Simulation summary

Crystal & Symmetry & Case & Functional & Remark & Result \\
\hline
Al3RhRu2 & P4/mmm, #123 & - & r2SCAN & - & imaginary part of the interband dielectric function at 3 eV 9.9; imaginary part of the interband dielectric function at 5 eV 5.6 \\
wittichenite Cu3BiS3 & - & S_Bi defect & HSE06 & further charges may be stable & charge-state transition level (+1/-1) referenced to the VBM 0.20 eV; charge-state transition level (+1/-1) under the CBM 1.51 eV; charge-state transition level (-1/-3) referenced to the VBM 1.25 eV; charge-state transition level (-1/-3) under the CBM 0.46 eV \\
C8H11N5O4 & P-1, #2 & - & r²SCAN+rVV10 & - & C 2p PDOS per atom integrated over occupied states 2.3; centre of gravity of the occupied C 2p states with respect to the top of the valence band -4.97 eV; H 1s PDOS per atom integrated over occupied states 0.6; centre of gravity of the occupied H 1s states with respect to the top of the valence band -5.92 eV; O 2p PDOS per atom integrated over occupied states 4.7; centre of gravity of the occupied O 2p states with respect to the top of the valence band -2.74 eV \\
In3PtPd2 & P-3m1, #164 & - & MS-B86bl & - & atomic volume 17.5 Å^3/atom \\